First-principles data

amorphous silicon-carbon-hydrogen (35 at.% Si, 42 at.% C and 23 at.% H, density 2.383 g/cm³) / r2SCAN+rVV10 (remark: a learned potential made the glass; this method failed its lab check; its conductivities tend to be low) / thermal conductivity at 100 K from Allen-Feldman theory 0.419 W/m-K / thermal conductivity at 150 K from Allen-Feldman theory 0.658 W/m-K / thermal conductivity at 200 K from Allen-Feldman theory 0.832 W/m-K / thermal conductivity at 250 K from Allen-Feldman theory 0.954 W/m-K / thermal conductivity at 400 K from Allen-Feldman theory 1.15 W/m-K / thermal conductivity at 500 K from Allen-Feldman theory 1.22 W/m-K
R-Nb2O5 (space group C2/m, no. 12), N-for-O substitution, site 4i at 0.15 0 0.51 / HSE06 (remark: further charges may be stable) / ε(3+/2+) − Ev 2.11 eV / Ec − ε(3+/2+) 1.70 eV / ε(2+/-) − Ev 2.43 eV / Ec − ε(2+/-) 1.39 eV
monoclinic Am2 Mg1 O6 V1 (space group C2/m, no. 12) / HSE06 / calculated Eg (direct) 2.48 eV
2H-AgFeO2 (space group P63/mmc) / r2SCAN+U / enthalpy of formation -1.17 eV atom⁻¹
ZnHgTe2 (space group P3m1), +3% biaxial strain in the (11-20) plane, other dimensions held / r²SCAN / avg. NN distance rNN 2.773 Å / minimum first-shell distance around Hg 2.853 Å / longest center-to-vertex distance in the Hg coordination polyhedron 2.897 Å
cubic Al2 La6 O1 (space group Fm-3m, no. 225) / r²SCAN / lowest zone-centre optic mode frequency (negative when imaginary) 17.48 cm^-1
monoclinic K1 Na1 Sc1 Te4 Y1 (space group P2/m, no. 10) / PBEsol / lowest zone-centre optic mode frequency (negative when imaginary) 49.71 cm^-1
monoclinic B2 Ba2 Ca1 O6 (space group C2/m, no. 12), hole transport / HSE06 + spin-orbit coupling / (PF/τ)_max (300 K) 14 ×10¹⁰ W/(m K² s) / (PF/τ)_max (600 K) 26 ×10¹⁰ W/(m K² s) / (PF/τ)_max (900 K) 28 ×10¹⁰ W/(m K² s)